Computed values

r2SCAN+rVV10 predicts that Eu2SeAt2 in R-3m has an unsigned on-site spin magnetic moment (Eu, w/ SOC) of 6.85 μ_B and a total spin moment (SOC included) of 13.97 μB per formula unit.